{"compound": "O1-nickel(IV) oxide", "space_group": "No. 164", "system": "+1.6% uniaxial strain along [1-100], other dimensions held", "method": "LDA", "remark": "doubtful: it relaxed to a cell whose proportions differ from the given one's by over 8%", "electron band mass [m_e]": 0.73}
{"compound": "TaCsP2O8", "space_group": "No. 12", "system": "Cl-for-O substitution (ClO) (site 2 of 3), 1 in 24", "method": "HSE06", "remark": "doubtful: a hybrid seldom loses a moment, so this one has probably kept a false state from its start", "calculated max. energy gap near EF [eV]": 5.012, "calculated HOMO-LUMO gap [eV]": 0.000, "M_tot per cell [Bohr magnetons]": 0.000, "maximum site-projected spin moment [Bohr magnetons]": 0.000}